Simulation summary

Compound  Space group  Case  Functional  Result
NaLiNpO4  Imma  -  HSE06  calculated electronic band gap 3.6 eV
scandium cobalt arsenide ScCoAs$_2$  P4/nmm  -  r2SCAN  unscreened free-carrier plasma energy ħω_p 4.30 eV; minimum Drude plasma frequency over polarization directions 2.96 eV; lowest-energy plasmon 19.03 eV; plasmonic figure of merit −ε′/ε″ at 633 nm 0.43; fraction of incident sunlight absorbed by an opaque specimen 38 %; visible light transmission (VLT) through a 10 nm film 29 %
CaMg$_2$Zn intermetallic  Cmcm  -  r2SCAN  Ca-3d N(E$_F$) per eV per Ca atom 0.67; Zn-3d N(E$_F$) per eV per Zn atom 0.004
Cu2Ga2TeS3  C2  Mg on Ga's site  HSE06  (0/−) level relative to the valence band maximum 0.05 eV; (0/−) level's depth below the conduction band minimum 1.72 eV
yttrium niobium oxide Y$_{11}$Nb$_3$O$_{24}$  P1  -  r2SCAN  frequency of the strongest Raman-active phonon 783 cm⁻¹; percentage of the total Raman spectral area in the strongest line 8; absolute Raman scattering efficiency of the strongest line 62 ×10⁻⁹ per cm per sr; total Raman efficiency S$_{tot}$ 820 ×10⁻⁹ per cm per sr; ⟨ε$_∞$⟩ 4.27
Y$_3$NiAl$_5$ intermetallic  P$\bar{6}$2m  -  SevenNet-0 (machine-learned potential)  C44 39.73 GPa; Poisson's ratio (Voigt–Reuss–Hill average) 0.320; polycrystalline longitudinal elastic wave velocity v$_l$ 5.299 km s⁻¹; v$_t$ (polycrystal) 2.726 km s⁻¹; Debye temperature from elastic constants 334.2 K
TaRhIr$_2$ intermetallic  P4/mmm  -  r2SCAN  V/N 15 Å³/atom
TcAlSi  P4/nmm  -  r2SCAN  electron DOS effective mass 1.7 m_0; conduction-band effective DOS at room temperature 5.5e+19 per cm³; splitting between the lowest and second-lowest conduction bands 1.64 eV; hole effective mass 0.57 m_0; valence-band density-of-states effective mass 1.4 m_0; N$_V$ (300 K) 4.2e+19 per cm³